Simulation summary

Crystal & Space group & Method & Energy at which optical absorption first reaches 10 per micrometre [eV] & Power reflection coefficient at 589 nm [%] & Refractive index at a wavelength of 589 nm & Extinction coefficient k at 589 nm & Refractive index at a wavelength of 193 nm & Extinction coefficient k at 193 nm \\
\hline
PbHfSe$_3$ (lead hafnium selenide) & Amm2, No. 38 & TASK & 2.436 & 30.44 & 3.461 & 0.046 & 1.519 & 1.836 \\
Ti$_3$Pt$_3$GeSi$_2$ & Imm2, No. 44 & TPSS & 1.852 & 63.70 & 7.345 & 3.361 & 1.555 & 2.642 \\